Task: estimate the HSE06, with r2SCAN's spin-orbit correction and a shift set by hand result for Ca2SnO4 (Pbam) (wavelength: 193, thickness: 2000, diameter: 50, bias: 3, gap: HSE06, bands: semilocal, shift: 1.24) (remark: with an input set by hand).
Answer: computed photodiode Eg 5.74 eV

Task: estimate the r2SCAN result for Er2SiO4S (Cmce).
Answer: shear elastic modulus 70.6 GPa, Young's modulus E 180 GPa, ν 0.27, theoretical density 6.87 g cm⁻³, modulus of hydrostatic compression 131 GPa and universal elastic anisotropy (AU) 0.26
Experiment gives Er2SiO4S (orthorhombic) a density of 6.742 g/cm³ (single crystal, from X-ray lattice parameters).

Q: What does r2SCAN+SOC give for n-type conduction in FeAs4 (C2/m) (remark: The undoped crystal's own electrons and holes change the coefficient by 10 μV/K or more up to 10¹⁸ per cm³ at 300 K, up to 10¹⁹ at 600 K and up to 10²⁰ at 900 K, and the second set's often at heavier doping and lower temperature too. Those values, of which some even have their sign reversed, hang on the gap, and on giving electrons and holes the same relaxation time. r2SCAN usually makes a gap too narrow. HSE06 gives these bands a gap of 0.66 eV)?
A: The thermoelectric power (TEP) at 300 K with doping of 1e+18 per cubic centimetre is -332 μV K⁻¹, the thermoelectric power (TEP) at 300 K with doping of 1e+19 per cubic centimetre is -193 μV K⁻¹, the thermoelectric power (TEP) at 300 K with doping of 1e+20 per cubic centimetre is -106 μV K⁻¹ and the thermoelectric power (TEP) at 300 K with doping of 1e+21 per cubic centimetre is -82 μV K⁻¹.

Task: estimate the LDA result for a LaAlWO6(11-20) slab (P312) (10.1 Å film).
Answer: E_vac − E_VBM 7.3 eV

Task: estimate the MACE-MPA-0 (machine-learned potential) result for ordered Ba0.5Sr0.5Mg2 (F-43m).
Answer: lowest Γ-point phonon frequency excluding acoustic modes (imaginary reported as negative) 79.74 1/cm

Q: What does r2SCAN give for Cu at infinite dilution in Zr6N5 (C2/m)?
A: The solution energy of Cu is 1.67 eV, the dissolution energy of copper at saturation is 2.08 eV, the ΔV_rel(Cu) is 11.5 Å3 and the solution enthalpy difference (at saturation minus from the element) is 0.41 eV.

Q: What does r2SCAN give for a WCo5Pt6(010) slab (Cmmm) (11.3 Å film)?
A: The surface energy γ is 2.2 J m-2.

Task: estimate the HSE06 result for Sr2Au3Ga (Pmm2).
Answer: density of states within about 0.2 eV of the Fermi energy 0.417 states/eV per atom, Hill shear modulus 15.05 GPa, Hill Young's modulus EH 40.75 GPa, Voigt-Reuss-Hill Poisson ratio ν_VRH 0.354, longitudinal sound speed in the polycrystalline material 2.719 km/s and S-wave velocity of the polycrystalline material 1.294 km/s

Task: estimate the r2SCAN result for a random alloy of Fe0.75Mn0.25Pt (P4/mmm) (remark: One of its two starts of the spins gave no result, and may have been far lower, so its energies are only upper limits).
Answer: atomic volume 14 Å3/atom

Task: estimate the r2SCAN result for WFeNi14 (P4/mmm).
Answer: formation enthalpy 0.0 eV atom⁻¹

Q: What does r2SCAN give for Ca2Zn3Ga5 (Ibam)?
A: The EFG Vzz (Ca) is 1.21 ×10²¹ V/m², the EFG asymmetry parameter η at the Ca site is 0.03, the size of the Ca NMR quadrupolar coupling CQ is 1.20 MHz and the highest ν_NQR(Ca) is 0.256 MHz.

Q: What does r2SCAN give for Y3Ge5 (P-62c)?
A: The avg. Bader charge (Y) is 1.62 e and the avg. Bader charge (Ge) is -0.97 e.

Q: What does r2SCAN give for a Ga-for-Sn substitution paired with a Ga-for-Sn substitution (Ga_Sn–Ga_Sn) in rutile SnO2 (P42/mnm)?
A: The acceptor ionization energy (-/0) is 0.01 eV and the transition level ε(2-/-) measured from the VBM is 0.63 eV.

Q: What does r2SCAN give for LiAuCl4 (C2/c)?
A: The occupation n_5d per Au atom is 9.0, the band center ε_5d − E_VBM of occupied Au states is -3.49 eV, the occupation n_3p per Cl atom is 5.4 and the band center ε_3p − E_VBM of occupied Cl states is -1.55 eV.

Q: What does r2SCAN+rVV10 with HSE06 band edges give for a vacant Se site (Va_Se) in TlDySe2 (R-3m) (in the growth that favours it most) (remark: further charges may be stable)?
A: The defect formation energy E^f for a mid-gap Fermi level is 2.59 eV.

Q: What does r2SCAN shifted to the HSE06 gap give for Sc6TcO12 (R-3)?
A: The refractive index at 589 nm (E ⊥ c) is 2.38 and the RI at 589 nm (along c) is 2.37.

Q: What does r2SCAN give for TaRu3 (R-3m)?
A: The density of states at the Fermi level is 1.09 per eV per atom.

Q: What does r2SCAN give for Hf4O (Cmce)?
A: The ρλ figure of merit along the worst transport axis is 34.2 ×10⁻¹⁶ Ω m².

Q: What does r2SCAN+rVV10 give for Pb2Bi2Se2S3 (P-3m1)?
A: The formation enthalpy is -0.5 eV atom⁻¹.

Q: What does r2SCAN+rVV10 give for NdSmGeI2 (P3m1)?
A: The formation enthalpy is -1.4 eV atom⁻¹.

Task: estimate the r2SCAN result for a NiSi/ZnS(001) Schottky contact.
Answer: energy per unit interface area 1.54 J m-2

Task: estimate the PBEsol result for V4CrCo3 (P4/mmm) (+2% biaxial strain in the (001) plane).
Answer: unit cell dimension a 2.924 Å, c-axis lattice parameter 11.12 Å, theoretical density 7.560 g cm⁻³, mean nearest-neighbor separation 2.482 Å, shortest V–neighbor distance in the first coordination shell 2.479 Å and longest V bond length in the first coordination shell 2.924 Å

Q: What does r2SCAN+rVV10 give for CaAl2Te4 (Cccm)?
A: The elastic stiffness constant C11 is 83.2 GPa, the elastic stiffness constant C12 is 17.1 GPa, the elastic stiffness constant C13 is 16.3 GPa, the elastic stiffness constant C22 is 51.9 GPa, the elastic stiffness constant C23 is 14.0 GPa and the elastic stiffness constant C33 is 55.2 GPa.

Task: estimate the r2SCAN shifted to the HSE06 gap result for CaPuTiO6 (P-31c).
Answer: refractive index at 589 nm (E ⊥ c) 2.42 and RI at 589 nm (along c) 2.01

Task: estimate the HSE06 result for MgAl2SiAs4 (I-42m).
Answer: magnetic moment 0.0 μB per atom

Task: estimate the r2SCAN result for Ca2MnAs2 (Ibam).
Answer: one-dimensional rms displacement of Ca atoms at 298 K 0.108 Å, one-dimensional rms displacement of Mn atoms at 298 K 0.095 Å and one-dimensional rms displacement of As atoms at 298 K 0.099 Å

Q: What does r2SCAN give for a Ni12Pd4B(211) slab (Im-3m)?
A: The surface energy γ is 2.1 J m-2.

Q: What does r2SCAN give for Tl2Cu2Zr3S8 (C2/m)?
A: The computed energy gap is 1.0 eV.

Task: estimate the PBEsol result for Al5PAs3Sb (Imm2) (remark: doubtful).
Answer: average electronic part of the relative permittivity 9.873, Tr(κL)/3 at 300 K 27.60 W m⁻¹ K⁻¹, orientation-averaged phonon thermal conductivity at 300 K for isotopically pure material 27.80 W m⁻¹ K⁻¹ and zero-frequency electronic refractive index (directional average) 3.142

Task: estimate the r2SCAN+rVV10 result for K2GeAs2 (Ibam).
Answer: distance to the convex hull 0.0 meV atom⁻¹, cohesive energy 2.92 eV atom⁻¹ and theoretical density 3.31 g cm⁻³

Task: estimate the r2SCAN result for Ag2InBSe4 (I-4).
Answer: formation enthalpy -0.3 eV atom⁻¹

Q: What does r2SCAN give for a D024 ZrPt3(10-11) slab (P63/mmc) (terminated by 2 Pt over ZrPt3)?
A: The work function φ is 5.0 eV.